First-principles data

r2SCAN+rVV10 run on Sn2PtS6 in P-31m finished: unit cell volume (Z = 1) = 199.2 Å³